crystal & space group & measured & theory & result \\
\hline
CGe6V10 & P-31m & - & DFT (r2SCAN) & modulus of elasticity in shear 120 GPa; Young's modulus 292 GPa; ν 0.22; density 7.15 g/cc; K 171 GPa; universal anisotropy index (5G_V/G_R + K_V/K_R − 6) 0.05 \\
As2P2Zr7 & Imm2 & - & DFT (r2SCAN) & modulus of elasticity in shear 66.1 GPa; Young's modulus 171 GPa; ν 0.29; density 6.58 g/cc; K 137 GPa; universal anisotropy index (5G_V/G_R + K_V/K_R − 6) 0.46 \\
NbO4Sn & Cm & - & DFT (r2SCAN) & modulus of elasticity in shear 61 GPa; Young's modulus 161 GPa \\
CsLiCrO4 & P21/c & - & DFT (r2SCAN) & modulus of elasticity in shear 10.9 GPa; Young's modulus 29.0 GPa; ν 0.34; density 3.47 g/cc; K 29.4 GPa; universal anisotropy index (5G_V/G_R + K_V/K_R − 6) 0.83 \\
Sn2Ta2O7 & Fd-3m & density 8.33 g/cm³ (sukulaite, synthetic) & DFT (r2SCAN) & modulus of elasticity in shear 92.4 GPa; Young's modulus 234 GPa; ν 0.27; density 7.87 g/cc; K 166 GPa; universal anisotropy index (5G_V/G_R + K_V/K_R − 6) 0.12 \\
ordered YTe0.5Se0.5 & R3m & - & r²SCAN+rVV10 & modulus of elasticity in shear 44 GPa; Young's modulus 111 GPa \\
CsP7 & Pbcm & - & r²SCAN+rVV10 & modulus of elasticity in shear 11.5 GPa; Young's modulus 28.5 GPa; ν 0.24; density 2.78 g/cc; K 17.0 GPa; universal anisotropy index (5G_V/G_R + K_V/K_R − 6) 2.5 \\
Ni3S3Zr & R-3 & - & DFT (r2SCAN) & modulus of elasticity in shear 63.1 GPa; Young's modulus 162 GPa; ν 0.29; density 5.79 g/cc; K 127 GPa; universal anisotropy index (5G_V/G_R + K_V/K_R − 6) 0.24 \\